First-principles data

Nd$_{3}$Ni$_{2}$B$_{2}$N$_{3}$ (I4/mmm, #139) / r2SCAN meta-GGA / average volume per atom: 13 Å^3/atom